First-principles data

Task: estimate the r2SCAN+rVV10 result for Sc2ReC2 (C2/m).
Answer: magnetic moment per formula unit 0.00 μB

Q: What does r2SCAN+rVV10 give for Au3IrOF4 (P1) (remark: the magnetic order is undecided)?
A: The net magnetic moment is 0.31 μB/formula unit.

Q: What does r2SCAN+U give for MnGa2O4 (R-3) (remark: the magnetic order is undecided)?
A: The total magnetization is 5.00 μB per formula unit.

Task: estimate the r²SCAN result for Li2EuGeSe4 (I-42m).
Answer: magnetic moment per formula unit 0.00 μB

Q: What does r²SCAN give for Ba3La2Cu4O11 (I4mm)?
A: The net magnetisation per formula unit is 0.00 μ_B.

Task: estimate the r2SCAN+rVV10 result for NaPu2Cl6 (P42/mnm).
Answer: total spin moment 11.00 μB per formula unit

Task: estimate the r²SCAN result for Zr3TiGe4O12 (Pm).
Answer: net magnetic moment 0.00 μB/formula unit

Task: estimate the r2SCAN+U result for Na2CaFeO4 (I-4).
Answer: total magnetization 0.00 μB per formula unit